Calculated properties

r2SCAN+rVV10 predicts that NiSe6F2 (space group C2/m) has a hole mass (harmonic mean over directions) of 0.784 m_e.
DFT (r2SCAN) predicts that ordered Mg0.75Zn0.25Se0.5Te0.5 (space group Amm2) (remark: doubtful) has a hole mass (harmonic mean over directions) of 0.434 m_e.
DFT (PBEsol) gives BeCd5Te6 (space group P3m1) (under biaxial strain of +1.2% in the (11-20) plane) a hole mass (harmonic mean over directions) of 0.203 m_e, an energy relative to the unstrained cell of 1.873 meV/atom and a mean in-plane stress, positive in tension of 0.844 GPa.
LAK gives As2CdK4 (space group R-3m) a hole mass (harmonic mean over directions) of 2.021 m_e.
TASK predicts that LuO8ScV2 (space group I-4m2) (remark: doubtful) has a hole mass (harmonic mean over directions) of 7.203 m_e.
hybrid DFT (HSE06) gives Cs2InS4Sc (space group P-3m1) (remark: doubtful) a hole mass (harmonic mean over directions) of 0.686 m_e.
hybrid DFT (HSE06) gives ordered InTe0.5Se0.5 (space group Ima2) a hole mass (harmonic mean over directions) of 0.306 m_e.
TM predicts that GaN6Sc5 (space group Cm) (remark: doubtful) has a hole mass (harmonic mean over directions) of 2.826 m_e.